crystal & space group & method & net spin moment [Bohr magnetons per atom] \\
\hline
TiCuNaS$_{3}$ & Cmcm, orthorhombic & r2SCAN+rVV10 & 0.00 \\
Ni2ZnGe & Fm-3m & DFT-r2SCAN & 0.00 \\
Co$_{2}$LiF$_{6}$ & P312, trigonal & r2SCAN+U & 0.11 \\
LiNa$_{6}$S$_{3}$Br & P6$_{3}$mc, hexagonal & DFT-r2SCAN & 0.00 \\